Calculated properties

PBEsol predicts that Ru7Ir (space group P-6m2) has a unit cell volume (8 atoms) of 107.3 Å³. r2SCAN predicts that LaCrN2 (space group P3121) has a unit cell volume (12 atoms) of 173.4 Å³ and a volume per atom of 14.45 Å³. r2SCAN gives Li2Ni12Si7 (space group P-6) a unit cell volume of 248.0 Å³, a number of atoms in the cell of 21 and a volume per atom of 11.81 Å³. r²SCAN+rVV10 gives MnFeGaSe4 (space group I-4) a unit cell volume (14 atoms) of 337.4 Å³. HISS gives MgCu2SiSeTe3 (space group Cm) a unit cell volume (16 atoms) of 420.3 Å³ and a volume per atom of 26.27 Å³. r2SCAN gives GaAl6Sb7 (space group R3) a unit cell volume (hexagonal axes) of 1234 Å³, a number of atoms in the cell of 42 and a volume per atom of 29.37 Å³. PBEsol predicts that ZrTiN2 (space group P-6m2) has a unit cell volume of 42.28 Å³ and a number of formula units Z of 1. rVV10 predicts that UCo4Al (space group F-43m) has a unit cell volume (Z = 4) of 322.3 Å³. PBE predicts that KNpTe2 (space group R-3m) has a unit cell volume (hexagonal axes, 12 atoms) of 449.8 Å³. r2SCAN gives BeZn3SSe3 (space group P3m1) a unit cell volume of 164.5 Å³ and a number of formula units Z of 1. r2SCAN gives LuFe4B (space group P6/mmm) a unit cell volume of 152.8 Å³ and a number of formula units Z of 2. r2SCAN gives Ti3Ru2Ir (space group P4/mmm) a unit cell volume (6 atoms) of 87.30 Å³. PBEsol gives TaPd4PtAu2Bi (space group Amm2) a unit cell volume of 318.6 Å³ and a number of formula units Z of 2. PET-OMAD-S (machine-learned potential) gives HfTiC (space group R3m) a unit cell volume (hexagonal axes) of 130.9 Å³ and a number of atoms in the cell of 9. PBEsol predicts that Hf7V (space group P-6m2) (remark: doubtful) has a unit cell volume (8 atoms) of 165.9 Å³. SCAN predicts that Ba2HgS5 (space group Pnma) has a unit cell volume (32 atoms) of 894.4 Å³ and a volume per atom of 27.95 Å³.